Computed values

Within r2SCAN, orthorhombic osmium disilicide (No. 64) is found to have a r2SCAN band gap before spin-orbit correction of 1.10 eV. Experiment gives OsSi2 (Cmce) a band gap of 1.4 eV (β-FeSi2 type, orthorhombic, 300 K, indirect).
orthorhombic CsK₂I₃ (No. 71) was studied in r2SCAN, where its r2SCAN band gap before spin-orbit correction equals 4.52 eV.
C16H14CdN2O6 (C2/c) was studied in r2SCAN, where its r2SCAN band gap before spin-orbit correction equals 3.00 eV.
tetragonal Ga₂SeS₂ (No. 109) was studied in r2SCAN, where its r2SCAN band gap before spin-orbit correction equals 2.92 eV.
Within r2SCAN, trigonal SbTeCl (No. 156) is found to have a r2SCAN band gap before spin-orbit correction of 1.23 eV.
Within r2SCAN, monoclinic C₆H₄BrNO₂ (No. 14) is found to have a r2SCAN band gap before spin-orbit correction of 3.44 eV.
orthorhombic Li₈As₂Se (No. 71) was studied in r2SCAN, where its r2SCAN band gap before spin-orbit correction equals 1.66 eV.
Within r2SCAN, rhombohedral Ca₃In₂(SeO₃)₆ (No. 167) is found to have a r2SCAN band gap before spin-orbit correction of 4.29 eV.
Within r2SCAN, trigonal CsKCeF₆ (No. 163) is found to have a r2SCAN band gap before spin-orbit correction of 3.58 eV.